{"compound": "pseudowollastonite-type BaGeO3", "space_group": "C2/c, no. 15", "system": "interstitial barium", "method": "r2SCAN with HSE06 band edges", "remark": "further charges may be stable", "unpaired electron number in the q = +2 state": 0.00, "unpaired electron number in the q = +1 state": 1}